Computed values

Compound & Space group & Case & Method & Remark & Result & expt. \\
\hline
AlPtSi & Cmce & (2 1 0) facet & r2SCAN & - & surface energy 1.54 J/m2 & - \\
Zn2TiO4 (zinc orthotitanate) & P4_322 & - & r²SCAN shifted to the HSE06 gap & - & refractive index at long wavelengths 2.10; electronic permittivity 4.42; refractive index at 589 nm 2.16; birefringence at long wavelengths 0.004; birefringence at 589 nm 0.005; Abbe number 25 & Zn2TiO4 (Fd-3m): refractive index = 2.17 (at 589 nm) \\
Tc2FeRbO8 & P-3m1 & - & r²SCAN+U & - & magnetisation 0.17 T; spin polarisation at Fermi level -100 % & - \\
NbMn3Li4S8 & R-3m & - & HSE06 & - & calculated gap of one spin 1.77 eV & - \\
Y4AsP2Se & P2/m & - & HSE06 & without LO-TO splitting & top optical phonon 308 cm-1 & - \\
La8Si5ON14 & P-1 & - & r2SCAN & - & mean Bader charge (La) 1.96 e; mean Bader charge (Si) 3.14 e; mean Bader charge (O) -1.58 e; mean Bader charge (N) -2.13 e & - \\
AlGaHgSe4 & I-4 & - & r²SCAN+rVV10 & - & electron density of states mass 0.18 m_e; effective density of conduction states at 300 K 2e+18 per cm³; distance to the next conduction band 1.24 eV; hole mass 1.1 m_e; hole density of states mass 2.6 m_e; effective density of valence states at 300 K 1e+20 per cm³ & - \\
Ag2Au4Pd5 & P-1 & (0 1 0) facet, 9.6-Å-thick slab & r2SCAN & - & work function 4.99 eV & - \\
ZnPd9Mo2 & P4/mmm & - & r2SCAN & - & energy of formation -0.12 eV/atom & - \\
HgCeLaO2 & I4mm & - & r2SCAN & - & colour CIELAB (L*) 57; colour CIELAB (a*) 8; colour CIELAB (b*) 3; colour CIELAB (C*) 8 & - \\
C6H9BrINO & P2_1/c & - & r²SCAN+rVV10 & - & energy above hull 157 meV/atom; cohesive energy 4.35 eV/atom; density 2.33 g/cm³; formation energy with spin-orbit coupling -0.256 eV/atom & - \\
AlIn2Pt2RhZr3 & Amm2 & - & r2SCAN & - & interband ε2 (0.5 eV) 21; interband ε2 (0.75 eV) 32; interband ε2 (1 eV) 21; interband ε2 (1.25 eV) 19; interband ε2 (1.5 eV) 22; interband ε2 (2 eV) 26 & - \\
Mn3As & Pm-3n & - & r2SCAN & - & density 6.99 g/cm³; energy above competing phases 177 meV/atom; cohesive energy 3.24 eV/atom; states at Fermi level 0.58 per eV per atom & - \\
Bi4ScY2Ca & P2/m & - & r²SCAN+rVV10 & - & bulk modulus 54 GPa & - \\
Zn3Cu4 & R-3 & - & r2SCAN & - & energy of formation -0.09 eV/atom & - \\
Ga15La8AsO36 & Cm & - & HSE06 & - & energy of formation -2.40 eV/atom & - \\